Simulation summary

| formula | symmetry | method | cell volume [Å³] | number of formula units Z |
|---|---|---|---|---|
| La4As3Sb | Cmmm, #65 | DFT-r2SCAN | 497.5 | 2 |